DFT results

At the PBEsol+D3 level, 4H-SnSe2 (P63mc) (remark: doubtful: it relaxed to a cell whose proportions differ from the given one's by over 8%) shows a unit cell volume of 147.6 Å³ and a number of atoms in the cell of 6.